Task: estimate the r2SCAN meta-GGA result for monoclinic calcium metaantimonate [C2/m].
Answer: mean Sb–neighbor distance (6 nearest neighbors) 2.003 Å